At the Boltzmann equation in r²SCAN+U level, the mercury nickel platinum oxide HgNiPtO4 (P4122) (temperature: 300, grain: 50) (remark: without scattering by spins) shows a directionally averaged κL at 300 K (BTE, r2SCAN+U) of 2.86 W m⁻¹ K⁻¹, a r2SCAN+U BTE phonon thermal conductivity κph in the direction of poorest heat conduction at 300 K of 2.66 W m⁻¹ K⁻¹, a ratio of maximum to minimum directional lattice thermal conductivity at 300 K from the Boltzmann transport equation with r2SCAN+U of 1.23 and an average κ_lat (r2SCAN+U, 300 K, grain size 50 nm) of 1.8 W m⁻¹ K⁻¹.